RbAlH2F2 (#123); r2SCAN+rVV10; magnetic moment: 0.0 μB/atom
MoGe (P-6m2); DFT (PBEsol); calculated bandgap: 0.0 eV
UFeAs2 (P4/nmm); r2SCAN meta-GGA; calculated bandgap: 0.0 eV
InGaN2 (R3m), +2.4% uniaxial strain along [0001]; DFT-LDA; volume: 13 Å^3/atom
Ga2AlNAs2 (I-4m2); DFT (PBEsol); softest optical mode frequency at q = 0 (negative if unstable): 71.09 cm-1
Na6BiSb (R-3m); DFT (PBE); volume: 28 Å^3/atom
NbMoAlC (#187); SevenNet-0 (machine-learned potential) (remark: without LO-TO splitting); top zone-centre optical mode: 471 cm-1
RbAlSiTe4 (#40); r2SCAN meta-GGA; electronic part of the relative permittivity at the r²SCAN level: 5.42
YP12I3 (P-1); r2SCAN+rVV10; ρ_calc: 3.44 g/cm³; cohesion energy: 3.58 eV per atom
MnSnO3(OH) (#9); r2SCANh; electronic band gap (r2SCANh hybrid meta-GGA): 2.17 eV
hexagonal FeSe (P63/mmc); r2SCAN+rVV10; maximum magnetic moment on an individual atom: 3.27 Bohr magnetons; magnetization: 0.00 T; magnitude of the spin polarization at the Fermi level: 0.0 %; energy by which FM order is favored over the best competing order: -181.9 meV per magnetic atom
Y2Co9Ni8 (#166), double counting: fixed, kelvin: 600; PBEsol+DMFT at 600 K with a fixed double counting, paramagnetic; DMFT gap in the paramagnetic phase: 0.0 eV; mass enhancement m*/m from DFT+DMFT: 2.1; electronic specific heat coefficient γ per formula unit from dynamical mean-field theory: 304.0 mJ/(mol K²); largest long-lived local moment along one axis in paramagnetic DMFT: 0.8 Bohr magnetons; largest equal-time local moment along one axis in DMFT: 1.60 Bohr magnetons
Y3MgN (#221); linear response in PBEsol; λ: 0.33
ScSbS3 (#62); r2SCAN meta-GGA; volume: 22 Å^3/atom
NaMg2InS4 (Cmmm); r2SCAN meta-GGA; conduction-band density of states effective mass: 0.41 m₀; m*_e along the lightest axis: 0.35 m₀; heaviest principal electron mass: 0.49 m₀; interband spacing to the next-higher band at the electron band edge: 0.74 eV; valence-band DOS effective mass: 2.97 m₀; hole effective mass in the lightest direction: 0.54 m₀
BiScSeTe2, neutral selenium-on-tellurium antisite defect (next to 2 Bi and 1 Sc) in a sheet, 20-atom supercell, elemental reference states; PET-OMAD-S (machine-learned potential); E_form: -0.4 eV